Calculated properties

formula; symmetry; theory; result
monoclinic Zr₂CoRhBi₂; Pm; r2SCAN meta-GGA; conventional cell volume (Z = 4) 500.4 Å³
tetragonal In₂TeSe; P4mm; DFT-LDA; "conventional cell volume 105.8 Å³; number of formula units Z 1"
trigonal InAlN₂; P3m1; WC; "conventional cell volume 51.64 Å³; number of atoms in the cell 4"
monoclinic Ga₃AlP₂Sb₂; Pm; HSE06 hybrid DFT; "conventional cell volume 194.3 Å³; number of formula units Z 1; volume per atom 24.28 Å³"
trigonal FrKNaAs; P3̄m1; r2SCAN meta-GGA; "conventional cell volume (8 atoms) 316.7 Å³; volume per atom 39.59 Å³"
monoclinic Cu₄Al₄S₄TeSe₃; Pm; DFT (PBEsol); "conventional cell volume 325.2 Å³; number of atoms in the cell 16"
tetragonal MnAlGe; I4mm; DFT (PBEsol); "conventional cell volume 76.45 Å³; number of atoms in the cell 6"
cubic WC; Pm3̄m; r2SCAN meta-GGA; "conventional cell volume 74.28 Å³; number of formula units Z 3"
InBN2; Pmma; rVV10; "conventional cell volume (8 atoms) 105.4 Å³; volume per atom 13.17 Å³"
orthorhombic Ta₂NbSi₆; C222; DFT (PBEsol); "conventional cell volume 258.1 Å³; number of formula units Z 2"
monoclinic Hg₈SSe₃Te₄; C2/m; optB88-vdW; "conventional cell volume 863.5 Å³; number of formula units Z 2"
trigonal WReSTe₃; P3m1; rev-vdW-DF2; "conventional cell volume 140.7 Å³; number of formula units Z 1"
orthorhombic SrPbGeO₄; P2₁2₁2₁; PET-MAD-S 1.6 (machine-learned potential); "conventional cell volume 439.1 Å³; number of atoms in the cell 28; volume per atom 15.68 Å³"
Nb3Mo2WC2N4; Cm; DFT (PBEsol); conventional cell volume (24 atoms) 249.5 Å³
trigonal Bi₂Ti₂O₇; P3₂; r2SCAN meta-GGA; conventional cell volume (66 atoms) 857.3 Å³
tetragonal Ba₂ZnAl₄Ge₃; P4̄m2; r2SCAN meta-GGA; "conventional cell volume 227.1 Å³; number of formula units Z 1"